Crystal & Symmetry & Method & Result \\
\hline
CaLa2AlO & P4/mmm & r²SCAN & energy above the hull (EAH) 46 meV/atom; cohesive energy per atom 4.71 eV atom⁻¹; electronic density of states at the Fermi level N(E$_F$) 0.46 per eV per atom; γ$_{band}$ 5.45 mJ/(mol K²); density ρ 4.88 g/cm3 \\
hexagonal Ta$_2$Co$_{12}$P$_7$ & P$\bar{6}$ & r²SCAN & energy above the hull (EAH) 0.0 meV/atom; cohesive energy per atom 5.14 eV atom⁻¹; electronic density of states at the Fermi level N(E$_F$) 0.33 per eV per atom; γ$_{band}$ 16.4 mJ/(mol K²); density ρ 9.13 g/cm3; formation enthalpy with spin-orbit coupling -0.555 eV atom⁻¹ \\
Mo2Pd3Pt4 & C2/m & r²SCAN & energy above the hull (EAH) 27 meV/atom; cohesive energy per atom 5.38 eV atom⁻¹; electronic density of states at the Fermi level N(E$_F$) 0.57 per eV per atom; γ$_{band}$ 12.06 mJ/(mol K²); density ρ 15.89 g/cm3; formation enthalpy with spin-orbit coupling -0.228 eV atom⁻¹ \\
rhombohedral Ni$_3$PdGa$_3$Al & R3 & r²SCAN & energy above the hull (EAH) 41 meV/atom; cohesive energy per atom 4.26 eV atom⁻¹; electronic density of states at the Fermi level N(E$_F$) 0.30 per eV per atom; γ$_{band}$ 5.60 mJ/(mol K²); density ρ 8.39 g/cm3 \\